Q: What does PBE+U give for NiGd4As [P4/mcc, No. 124]?
A: The volume of the unit cell (12 atoms) is 310.9 Å³ and the volume per atom is 25.91 Å³.